PET-MAD-S 1.6 (machine-learned potential) run on LuPo [Fm-3m] finished: volume of the conventional unit cell (8 atoms) = 239.1 Å³
DFT-r2SCAN run on BaCaMg2Pd [P4/mmm] finished: unit cell volume (Z = 1) = 153.8 Å³
HSE06+D3 run on As2 Br3 Cd4 [Pa-3, no. 205] finished: unit cell volume (Z = 8) = 1971 Å³
DFT-r2SCAN run on C4 Ta1 V5 [C2/m, no. 12] finished: conventional cell volume = 216.4 Å³, number of formula units Z = 2
DFT-PBE run on Ge2 Se2 Sn1 Te1 [P-3m1, no. 164] finished: volume of the unit cell (Z = 1) = 157.0 Å³
DFT-r2SCAN run on Li1 N1 O1 Ti1 [Pmmn, no. 59] finished: volume of the unit cell (Z = 2) = 72.70 Å³
DFT-PBE run on Ba1 Bi2 V1 [I4/mmm, no. 139] finished: unit cell volume (16 atoms) = 521.8 Å³, volume per atom = 32.61 Å³
PET-MAD-S 1.6 (machine-learned potential) run on Cd1 Cs2 H6 Pb1 [Fm-3m, no. 225] finished: volume of the unit cell (40 atoms) = 696.0 Å³